DFT results

Q: What does PBEsol give for the magnesium yttrium copper silicide Mg3Y3CuSi2 [P-62m]?
A: The lowest optical phonon at the zone centre (negative if imaginary) is 116.5 cm⁻¹.

Q: What does r²SCAN give for TaGeSi [P3212]?
A: The volume is 15.2 Å³/atom.